r²SCAN predicts that Ba2CuTeO6 (P-1) has a one-dimensional rms displacement of Ba atoms at 298 K of 0.090 angstrom, a one-dimensional rms displacement of Cu atoms at 298 K of 0.078 angstrom, a one-dimensional rms displacement of Te atoms at 298 K of 0.062 angstrom and a one-dimensional rms displacement of O atoms at 298 K of 0.102 angstrom.
r²SCAN gives gallium selenite (P63/m) a one-dimensional rms displacement of Ga atoms at 298 K of 0.094 angstrom, a one-dimensional rms displacement of Se atoms at 298 K of 0.096 angstrom and a one-dimensional rms displacement of O atoms at 298 K of 0.108 angstrom.
r2SCAN+U gives LiNbO3-type LiUO3 a one-dimensional rms displacement of Li atoms at 298 K of 0.215 angstrom, a one-dimensional rms displacement of U atoms at 298 K of 0.063 angstrom and a one-dimensional rms displacement of O atoms at 298 K of 0.098 angstrom.
r2SCAN+U predicts that melilite-type Ba2MnSi2O7 has a one-dimensional rms displacement of Ba atoms at 298 K of 0.089 angstrom, a one-dimensional rms displacement of Mn atoms at 298 K of 0.087 angstrom, a one-dimensional rms displacement of Si atoms at 298 K of 0.075 angstrom and a one-dimensional rms displacement of O atoms at 298 K of 0.100 angstrom.
r2SCAN+rVV10 predicts that In2TeSe (P-6m2) has a one-dimensional rms displacement of In atoms at 298 K of 0.131 angstrom, a one-dimensional rms displacement of Te atoms at 298 K of 0.129 angstrom and a one-dimensional rms displacement of Se atoms at 298 K of 0.122 angstrom.
r²SCAN predicts that KMoSbO5 (P21/c) has a one-dimensional rms displacement of K atoms at 298 K of 0.144 angstrom, a one-dimensional rms displacement of Mo atoms at 298 K of 0.108 angstrom, a one-dimensional rms displacement of Sb atoms at 298 K of 0.106 angstrom and a one-dimensional rms displacement of O atoms at 298 K of 0.148 angstrom.
r2SCAN+rVV10 gives BaGa2Te2Se2 (Cccm) a one-dimensional rms displacement of Ba atoms at 298 K of 0.130 angstrom, a one-dimensional rms displacement of Ga atoms at 298 K of 0.118 angstrom, a one-dimensional rms displacement of Te atoms at 298 K of 0.121 angstrom and a one-dimensional rms displacement of Se atoms at 298 K of 0.120 angstrom.
r2SCAN+U predicts that RbK2Mn2F7 (I4/mmm) has a one-dimensional rms displacement of Rb atoms at 298 K of 0.117 angstrom, a one-dimensional rms displacement of K atoms at 298 K of 0.149 angstrom, a one-dimensional rms displacement of Mn atoms at 298 K of 0.087 angstrom and a one-dimensional rms displacement of F atoms at 298 K of 0.152 angstrom.
r²SCAN gives MnGa (R-3m) a one-dimensional rms displacement of Mn atoms at 298 K of 0.079 angstrom and a one-dimensional rms displacement of Ga atoms at 298 K of 0.099 angstrom.
r2SCAN+rVV10 gives Cs2PtO2 (I4/mmm) a one-dimensional rms displacement of Cs atoms at 298 K of 0.145 angstrom, a one-dimensional rms displacement of Pt atoms at 298 K of 0.130 angstrom and a one-dimensional rms displacement of O atoms at 298 K of 0.164 angstrom.
r²SCAN predicts that Rb3MnH5 (I4/mcm) has a one-dimensional rms displacement of Rb atoms at 298 K of 0.171 angstrom, a one-dimensional rms displacement of Mn atoms at 298 K of 0.146 angstrom and a one-dimensional rms displacement of H atoms at 298 K of 0.246 angstrom.
r²SCAN gives lutetium molybdate (C2/c) a one-dimensional rms displacement of Lu atoms at 298 K of 0.073 angstrom, a one-dimensional rms displacement of Mo atoms at 298 K of 0.078 angstrom and a one-dimensional rms displacement of O atoms at 298 K of 0.098 angstrom.